Computed values

r²SCAN run on C15 LaNi₂ finished: strongest Raman line = 129 cm-1
r²SCAN run on 2H-AgInO2 (space group P63/mmc) finished: strongest Raman line = 612 cm-1, strongest Raman line percent of area = 78, strongest Raman line efficiency = 45 ×10⁻⁹ per cm per sr, total Raman efficiency = 58 ×10⁻⁹ per cm per sr, mean electronic permittivity = 5.08
r²SCAN run on orthorhombic LiMgN finished: strongest Raman line = 279 cm-1, strongest Raman line percent of area = 29, strongest Raman line efficiency = 82 ×10⁻⁹ per cm per sr, total Raman efficiency = 290 ×10⁻⁹ per cm per sr, mean electronic permittivity = 4.57
r²SCAN run on Sr₅Cu₂O₈ (space group I4/mmm) finished: strongest Raman line = 576 cm-1, strongest Raman line percent of area = 65, strongest Raman line efficiency = 1700 ×10⁻⁹ per cm per sr, total Raman efficiency = 2600 ×10⁻⁹ per cm per sr, mean electronic permittivity = 4.58